We ran r2SCAN0 on B2 CoTi [Pm-3m, no. 221] and found that its net moment is 1.0 μB/formula unit.
When MnSe₂ [Fd-3m, no. 227] is calculated with HSE06 (remark: another spin order may be lower), the total magnetic moment is 3.0 μB/formula unit.